Simulation summary

At the DFT-r2SCAN level, ScZr2SnN2 in P63/mmc shows a cell volume V of 182.3 Å³ and a number of atoms in the cell of 12.

At the MACE-MPA-0 (machine-learned potential) level, In₂GaSbN₄ in No. 156 shows a cell volume V (8 atoms) of 127.3 Å³.

According to DFT-r2SCAN, Ni6GaSi in P4/mmm has a cell volume V (8 atoms) of 85.92 Å³.

At the r2SCAN+U level, CaCrSiO5 in C2/c shows a cell volume V of 352.6 Å³ and a number of formula units Z of 4.